Calculated properties

HSE06 gives Y3ScGa2Se6 [Cm] (+0.8% biaxial strain in the (100) plane) a calculated band gap E_g of 0.00 eV.

HSE06 predicts that Ba2Co(AsO4)2 [P-1] has a calculated band gap E_g of 4.70 eV.

r²SCAN gives Si(SeO3)2 [P2_1/c] a calculated band gap E_g of 5.09 eV.

HSE06 gives NaZnHSe [R-3m] a calculated band gap E_g of 3.29 eV.

r²SCAN predicts that SrAcCuO4 [Cmcm] has a calculated band gap E_g of 0.65 eV.

r²SCAN gives CoNiGe [Pnma] a calculated band gap E_g of 0.00 eV.

r²SCAN predicts that Ca5La [P-6m2] has a calculated band gap E_g of 0.00 eV.

HSE06 predicts that an intermetallic MoRh4(110) slab [I4/m] (film 4.3 angstroms in thickness) has a calculated band gap E_g of 0.00 eV.